DFT results

Compound, Symmetry, Method, Volume of the conventional unit cell (hexagonal axes) [Å³], Number of formula units Z
GaO(OH), R3m, DFT (r2SCAN), 105.6, 3